Computed values

compound & space group & system & theory & remark & formation energy [eV per atom] \\
\hline
PbMgMnCl$_6$ & P-31c & - & r²SCAN+U+rVV10 & - & -1.71 \\
1T-VSe$_2$ & - & - & r²SCAN+rVV10 & - & -0.84 \\
CsMgH2F & P4/mmm & - & PET-MAD-S 1.6+D3(BJ) (machine-learned potential) & - & -1.36 \\
K$_2$Na$_5$ & C2/c & - & DFT-r2SCAN & - & 0.03 \\
Ti$_2$Ni$_2$SiGe & Pmc2$_1$ & periodic 4/4 multilayer & r²SCAN+rVV10 & - & -0.81 \\
Hf$_5$CrN$_6$ & C2/m & - & r²SCAN+rVV10 & not the ground state & -1.75 \\
C$_{16}$H$_{19}$NO$_3$S & P2$_1$ & - & r²SCAN+rVV10 & - & -0.18 \\
Zn$_{12}$ZrGe$_5$O$_{24}$ & P1 & - & r²SCANh & - & -1.87 \\
C6H24F6N2O2Sn & C2/m & - & r²SCAN+rVV10 & - & -0.82 \\
Zr$_2$Sn$_2$S$_4$Se$_3$Te & P3m1 & periodic 4/4 multilayer & r²SCAN+D3(BJ) & - & -1.04 \\
Ti$_6$CrFe$_5$N$_2$ & R-3m & - & DFT-r2SCAN & - & -0.68 \\
Fe$_2$MnGa & Fm-3m & - & DFT-PBEsol & - & -0.09 \\